Simulation summary

We ran DFT (PBE) on Cs2MoO2Cl4 (space group Imm2) and found that its total spin moment is 0.00 μB per formula unit. When VCoGa$_{5}$ (space group P4/mmm) is calculated with r2SCAN meta-GGA, the total spin moment is 0.00 μB per formula unit. When La2Cr2B3 (space group P-3m1) is calculated with r2SCAN meta-GGA, the total spin moment is 0.00 μB per formula unit. We ran r2SCAN meta-GGA on Nb$_{3}$Cr$_{2}$N$_{5}$ (space group C2/m) (remark: another spin order may be lower) and found that its total spin moment is 5.63 μB per formula unit. We ran r2SCAN meta-GGA on Pd$_{5}$Bi$_{2}$ (space group C2/m) and found that its total spin moment is 0.00 μB per formula unit. We ran optB86b-vdW on PbBi$_{2}$O$_{4}$ (space group Pcc2) and found that its total spin moment is 0.00 μB per formula unit. When YScMn$_{2}$CSi$_{2}$ (space group Cm) is calculated with r²SCAN+rVV10, the total spin moment is 3.15 μB per formula unit. When Rb$_{5}$Co$_{2}$FeO$_{6}$ (space group I$\bar{4}$2d) is calculated with r2SCAN meta-GGA (remark: another spin order may be lower), the total spin moment is 0.99 μB per formula unit. When LaCo (space group R$\bar{3}$m) is calculated with r2SCAN meta-GGA, the total spin moment is 2.0 μB per formula unit. We ran r²SCAN+U on Sr$_{2}$MnTcO$_{5}$ (space group Ima2) and found that its total spin moment is 0.00 μB per formula unit. We ran r2SCAN meta-GGA on CaCo$_{2}$B$_{2}$ (space group Fddd) and found that its total spin moment is 0.00 μB per formula unit. We ran DFT (PBEsol) on PrCuO$_{3}$ (space group R$\bar{3}$c) (remark: other calculations of this phase find no net moment) and found that its total spin moment is 1.52 μB per formula unit. We ran r2SCAN meta-GGA on CsTlRuBr$_{6}$ (space group P4/nmm) (remark: another spin order may be lower) and found that its total spin moment is 2.00 μB per formula unit. We ran HSE06 hybrid DFT on EuCl2 (space group Pnma) and found that its total spin moment is 7.00 μB per formula unit. We ran r²SCAN+rVV10 on Os4Te3Se5 (space group R3) and found that its total spin moment is 0.00 μB per formula unit. We ran r²SCAN+D4 on Si2NCl5 (space group P-1) and found that its total spin moment is 0.00 μB per formula unit. When CsPd$_{3}$Bi$_{5}$ (space group P6mm) is calculated with r2SCAN meta-GGA, the total spin moment is 0.00 μB per formula unit. We ran r2SCAN meta-GGA on LuZrTc4 (space group F-43m) and found that its total spin moment is 0.00 μB per formula unit. When Zn$_{2}$TlSb$_{2}$ (space group I4/mmm) is calculated with r2SCAN meta-GGA, the total spin moment is 0.00 μB per formula unit. When TiRhCoSn (space group F$\bar{4}$3m) is calculated with HISS (remark: not the ground state), the total spin moment is 2.0 μB per formula unit. When FeCoNi2 (space group Cmmm) is calculated with r2SCAN meta-GGA, the total spin moment is 6.23 μB per formula unit. We ran r2SCAN meta-GGA on Mg$_{3}$Pt$_{5}$ (space group Cmmm) and found that its total spin moment is 0.00 μB per formula unit. When K4AgMg3F12 (space group Im-3m) is calculated with r2SCAN meta-GGA, the total spin moment is 1.0 μB per formula unit. When SrSn$_{2}$P$_{2}$ (space group P$\bar{3}$m1) is calculated with HSE06 hybrid DFT, the total spin moment is 0.00 μB per formula unit.